First-principles data

We ran r2SCAN on tetragonal Fe2PrGe2 in I4/mmm (remark: metallic, and in good metals electrons carry most of the heat) and found that its bulk/shear modulus ratio is 1.99, its compressional wave velocity is 4.84 km s⁻¹, its transverse acoustic velocity is 2.65 km s⁻¹, its mean sound speed is 2.96 km s⁻¹, its Debye temperature (Θ_D) is 337 K and its amorphous limit of the lattice thermal conductivity is 0.83 W/m·K.
We ran PET-MAD-S 1.6 (machine-learned potential) on triclinic GaMgF5 in P-1 and found that its cell volume per atom is 12.2 A^3/atom.
When Va_{Se}^{×} in monoclinic V2O11Se3 in P2_1/c (Wyckoff 4e, x = 0.3, y = 0.14, z = 0.46, selenium-rich growth conditions) is calculated with r2SCAN, the change in net magnetisation is 0.0 μB.
We ran r²SCAN+rVV10 on tetragonal SrBaOTe in P4/nmm and found that its formation energy relative to the convex hull is 46 meV/atom, its E_coh per atom is 4.91 eV/atom, its calculated density is 5.24 g/cm³ and its formation energy per atom including spin-orbit coupling is -2.529 eV/atom.
We ran r²SCAN with HSE06 band edges on Sn_{i} in orthorhombic SnLa2S5 in Pbam (in the growth limit that most favours this defect) (remark: further charges may be stable) and found that its formation energy E_f of the defect with charge +4 for a Fermi level at the top of the valence band is 0.24 eV, its formation energy E_f of the defect with charge +3 for a Fermi level at the top of the valence band is 0.22 eV, its formation energy E_f of the defect with charge +2 for a Fermi level at the top of the valence band is 0.16 eV, its formation energy E_f of the defect with charge +1 for a Fermi level at the top of the valence band is 0.74 eV and its formation energy E_f of the defect with charge 0 for a Fermi level at the top of the valence band is 1.32 eV.
We ran r2SCAN on tetragonal Rh3Y2Ca in P4/mmm and found that its mean net atomic charge of Ca from Bader analysis is 1.29 e, its mean net atomic charge of Y from Bader analysis is 1.60 e and its mean net atomic charge of Rh from Bader analysis is -1.50 e.
We ran r2SCAN on monoclinic SnY6P2S3 in C2/m and found that its ħω_p (intraband, unscreened) is 3.78 eV, its minimum unscreened plasma energy over polarizations is 3.53 eV, its lowest bulk plasmon energy is 16.58 eV, its opaque-surface solar absorptance α_sol is 60 %, its VLT (10 nm film) is 54 % and its bandwidth of hyperbolic dispersion is 0.00 eV.
When Ce_{Cd} in orthorhombic CdSiAsP in I2_12_12_1 (in the growth limit that most favours this defect) is calculated with r²SCAN with HSE06 band edges, the defect formation enthalpy with the Fermi energy at midgap is 1.99 eV.
We ran r²SCAN+rVV10 on monoclinic Hg2MgTe3 in Cc and found that its ∂E_g/∂p is 75.3 meV/GPa, its computed bandgap volume deformation potential α_V is -3.11 eV, its computed slope of the minimum direct gap vs. ln(V/V_0) is -3.11 eV and its bulk modulus B is 41.4 GPa.
When triclinic Cu2AgCo9 in P-1 (-0.5% isotropic strain within the (001) plane) is calculated with HSE06, the computed band-gap energy is 0.00 eV.
When tetragonal PtS is calculated with r2SCAN, the bulk modulus B is 144 GPa.
When monoclinic Cu2Y4S in C2/m is calculated with r2SCAN, the zz component of the Cu electric-field-gradient tensor in its principal axis system is -5.39 ×10²¹ V/m², the EFG asymmetry parameter η at the Cu site is 0.25, the Cu NQCC (absolute value) is 28.7 MHz, the highest nuclear quadrupole resonance frequency of copper is 14.5 MHz, the zz component of the S electric-field-gradient tensor in its principal axis system is -0.81 ×10²¹ V/m² and the EFG asymmetry parameter η at the S site is 0.23.